crystal  space group  system  method  strain normal to the (0001) plane [%]
SiSTe  R-3m  +0.75% biaxial strain in the (0001) plane  r2SCAN+D3(BJ)  -0.228
cesium hexabromotungstate(V) (CsWBr$_{6}$)  R$\bar{3}$m, #166  +3% isotropic strain within the (0001) plane  r2SCAN meta-GGA  -0.947